1. Ra2CmOsO6 (space group Fm-3m): DFT-r2SCAN site moments (Cm) 6.26 μB, site moments (Os) -1.34 μB, site moments (O) -0.10 μB
2. CuB2S4O16 (space group P-1): DFT-r2SCAN isochoric specific heat at 298 K 0.703 J/(g K)
3. bcc Ta (111)/apatite Ca5P3O12F (0001) stack: r²SCAN+rVV10 (remark: this method failed a lab check: work of separation) work of separation 1.35 J/m²
4. CuTi2Se4 (space group Fd-3m): DFT-r2SCAN net magnetic moment 0.14 μB per atom
5. MnPd2Pt5 (space group I4/mmm): r²SCAN+SOC magnetic anisotropy constant 3.08 MJ/m³, magnetic anisotropy energy 2.3 meV per magnetic atom, magnetic anisotropy field 15 T, magnetic hardness parameter 3.75, bound on the energy product 55 kJ/m³, spin magnetisation 0.52 T
6. YCoZn11 (space group C2/m): r²SCAN+rVV10 largest atomic moment 1.34 μB, magnetisation 0.00 T, size of the spin polarisation at Fermi level 0.00 %, lead of parallel spins over the best other order -11 meV per magnetic atom
7. wurtzite CdSe (space group P63mc), -0.8% biaxial strain in the (11-20) plane: DFT-r2SCAN energy relative to the unstrained cell 0.924 meV/atom, mean in-plane stress, positive in tension -0.530 GPa
8. (01-2)-oriented CaMn4O5 surface (space group P-1): r²SCAN+U surface energy 0.78 J/m²